Computed values

KHfZr2O2N2 (R3m) by r2SCAN => volume of the conventional unit cell (hexagonal axes, 24 atoms) 312.7 Å³, volume per atom 13.03 Å³
orthorhombic LiO₂ (Pbca) by r2SCAN => unit cell volume (12 atoms) 114.8 Å³
Cu3Ag6Zn2Si2 (I-43m) by r2SCAN => cell volume V 779.5 Å³, number of atoms in the cell 52
tetragonal Pd₃Sb (I4/mcm) by r2SCAN => unit cell volume 265.0 Å³, number of atoms in the cell 16
rhombohedral MnNiS₂ (R3̄m) by LDA => cell volume V (hexagonal axes, 12 atoms) 157.7 Å³
trigonal MgYAu₂Zn₂ (P3̄m1) by r2SCAN => unit cell volume (6 atoms) 113.4 Å³
monoclinic Au₈MnCu₃ (C2/m) by HISS => unit-cell volume (Z = 2) 386.7 Å³, volume per atom 16.11 Å³
Ba2CuSi2O7 (P-421m) by HSE06 => unit-cell volume 367.1 Å³, number of formula units Z 2
cubic MgAg (Pm3̄m) by rev-vdW-DF2 => unit cell volume (Z = 1) 35.92 Å³
wurtzite CdS (P6₃mc) by PBEsol => volume of the unit cell 98.45 Å³, number of atoms in the cell 4, volume per atom 24.61 Å³
orthorhombic Ca₃Al₂As₄ (Pnnm) by r2SCAN => unit cell volume (Z = 2) 433.8 Å³, volume per atom 24.10 Å³
tetragonal WAs (I4₁md) by PBEsol => cell volume V (Z = 4) 128.3 Å³
tetragonal ordered BaS₀.₅Te₀.₅ (P4/nmm) by HSE06 => cell volume V (8 atoms) 341.6 Å³, volume per atom 42.70 Å³
tetragonal ordered Ga₀.₅Al₀.₅P (P4̄m2) by PBE => volume of the conventional unit cell (4 atoms) 83.49 Å³
rhombohedral MgHg₅Se₆ (R32) by SevenNet-l3i5 (machine-learned potential) => volume of the conventional unit cell (hexagonal axes, Z = 3) 1075 Å³, volume per atom 29.87 Å³
HfAu (Pmma) by MACE-MPA-0 (machine-learned potential) => unit-cell volume 77.94 Å³, number of formula units Z 2, volume per atom 19.48 Å³
3C-SiC (F-43m) by PET-OMat-S (machine-learned potential) => unit cell volume 83.80 Å³, number of atoms in the cell 8
EuCa6 (R-3) by PET-OMat-S (machine-learned potential) => cell volume V (hexagonal axes) 882.6 Å³, number of atoms in the cell 21
monoclinic C₄H₄N₆O₅ (P2₁/c) by r²SCAN+rVV10 => unit cell volume (76 atoms) 708.3 Å³, volume per atom 9.320 Å³
monoclinic GaVMoO₇ (Pm) by PBE => unit-cell volume 621.0 Å³, number of atoms in the cell 20
zincblende SnC (F4̄3m) by PET-OMat-S (machine-learned potential) => cell volume 131.2 Å³, number of formula units Z 4
Hf3TaO (Pm-3m) by MACE-MPA-0 (machine-learned potential) => unit cell volume 85.55 Å³, number of atoms in the cell 5, volume per atom 17.11 Å³
Cd3ZnTe4 (P-43m) by SevenNet-0 (machine-learned potential) => unit cell volume (8 atoms) 276.9 Å³
BeTe (F-43m) by TM => conventional cell volume 175.8 Å³, number of formula units Z 4, volume per atom 21.98 Å³
Si5C3 (Pm) by PBEsol => cell volume V (Z = 1) 100.6 Å³, volume per atom 12.57 Å³
tetragonal Ga₂ScN₃ (I4̄m2) by LDA => cell volume V 143.9 Å³, number of atoms in the cell 12, volume per atom 11.99 Å³
cubic Cs₂SBrF₆ (Fm3̄m) by PBEsol => unit cell volume 849.9 Å³, number of atoms in the cell 40, volume per atom 21.25 Å³
Tl4SnS4 (P2/m) by r²SCAN+rVV10 => volume of the unit cell (9 atoms) 251.2 Å³, volume per atom 27.91 Å³
tetragonal Ti₃VCN₃ (P4mm) by PET-MAD-S 1.6 (machine-learned potential) => cell volume V (Z = 1) 75.96 Å³
In2GaAl3P5N (P31m) by SevenNet-0 (machine-learned potential) => cell volume V 244.5 Å³, number of formula units Z 1, volume per atom 20.38 Å³
Tl2GeS (I-42d) by PBEsol+D3(BJ) => unit cell volume (16 atoms) 460.8 Å³, volume per atom 28.80 Å³
rhombohedral PtRu (R3̄m) by OFR2 => unit cell volume (hexagonal axes) 85.46 Å³, number of formula units Z 3, volume per atom 14.24 Å³